Calculated properties

Tl6SeS2 in #157 was studied in HSE06+D3, where its cell volume equals 253.6 Å³ and its number of formula units Z equals 1.
Within vdW-DF2, indium aluminum gallium telluride (In2AlGaTe4) in #5 is found to have a unit cell volume of 622.5 Å³ and a number of atoms in the cell of 16.
Within r2SCAN+D3, RbInS2 in C2/c is found to have a unit cell volume of 1887 Å³ and a number of atoms in the cell of 64.
indium gallium antimonide (In3GaSb4) in #8 was studied in PET-OMAD-S (machine-learned potential), where its volume of the unit cell equals 527.9 Å³, its number of atoms in the cell equals 16 and its volume per atom equals 32.99 Å³.
Within PBEsol, lead rhodium fluoride (PbRhF6) in #166 is found to have a cell volume (hexagonal axes) of 316.5 Å³ and a number of formula units Z of 3.
RbNaS in P4/nmm was studied in PBEsol, where its unit-cell volume equals 163.0 Å³ and its number of formula units Z equals 2.
BaSn intermetallic in #63 was studied in PET-OMat-S (machine-learned potential), where its unit cell volume (8 atoms) equals 326.4 Å³.
Cu3P in Pm-3m was studied in r²SCAN, where its cell volume (4 atoms) equals 81.80 Å³ and its volume per atom equals 20.45 Å³.